Computed values

B2 HfIr; DFT-LDA; unit cell volume 33.51 Å³; number of formula units Z 1; volume per atom 16.75 Å³
tetragonal CaTiNi2 (P4/mmm); DFT (r2SCAN); unit cell volume (4 atoms) 65.08 Å³; volume per atom 16.27 Å³